First-principles data

* TiNbIr3Zn (P4/nmm): r2SCAN magnetic moment 0.00 μB per atom
* SrMgHgSn (F-43m, #216): r2SCAN magnetic moment 0.00 μB per atom
* Na<sub>3</sub>W<sub>2</sub>Mo<sub>2</sub>O<sub>13</sub> (I4/mmm, #139): PBEsol magnetic moment 0.00 μB per atom
* Os2Be2Si (I4/mmm): r2SCAN magnetic moment 0.00 μB per atom
* chalcopyrite CuBS<sub>2</sub>: HSE06 magnetic moment 0.00 μB per atom
* Li<sub>3</sub>YI<sub>6</sub> (C2, #5): r2SCAN+rVV10 magnetic moment 0.00 μB per atom
* LiBO<sub>2</sub> (I-42d, #122): r2SCAN magnetic moment 0.00 μB per atom
* Fr<sub>4</sub>SnPo<sub>2</sub>Se (Cm, #8): r2SCAN+rVV10 magnetic moment 0.00 μB per atom
* NaLuO<sub>2</sub> (Fd-3m, #227): r2SCAN+rVV10 magnetic moment 0.00 μB per atom
* tetragonal BiOBr (P4/nmm, #129): HSE06+D3 magnetic moment 0.00 μB per atom
* HfMnAs2 (P-3m1): r2SCAN (remark: the magnetic order is undecided) magnetic moment 1.07 μB per atom
* CaSeO<sub>2</sub> (P-1, #2): optB86b-vdW magnetic moment 0.00 μB per atom
* ordered LiMgGa<sub>2.5</sub>Al<sub>0.5</sub> (P4/mmm, #123): PBEsol magnetic moment 0.00 μB per atom
* SrMgH4 (Cmc21): optB86b-vdW magnetic moment 0.00 μB per atom
* Sr<sub>5</sub>Ag<sub>6</sub>Te<sub>2</sub> (R-3m, #166): PBE magnetic moment 0.00 μB per atom
* MgBe<sub>2</sub>V<sub>2</sub>O<sub>8</sub> (P-3, #147): r2SCAN magnetic moment 0.00 μB per atom
* KPbHS<sub>2</sub> (R3m, #160): r2SCAN+rVV10 magnetic moment 0.00 μB per atom
* VZrCSi (P4/mmm, #123), on the lattice of HfZrCSi: PBEsol magnetic moment 0.00 μB per atom
* zinc-blende CdTe (F-43m): r2SCAN magnetic moment 0.00 μB per atom
* SrSeO<sub>3</sub> (P2<sub>1</sub>/m, #11): rev-vdW-DF2 magnetic moment 0.00 μB per atom
* Sn<sub>2</sub>Mo<sub>3</sub>O<sub>8</sub> (Cm, #8): r2SCAN+rVV10 magnetic moment 0.00 μB per atom
* VO (Pmmn, #59): PBE magnetic moment 0.00 μB per atom
* K4H (P-3m1): r2SCAN+rVV10 magnetic moment 0.00 μB per atom
* TlSr<sub>3</sub>Fe<sub>4</sub>O<sub>12</sub> (Amm2, #38): r2SCAN+U (remark: the magnetic order is undecided) magnetic moment 0.38 μB per atom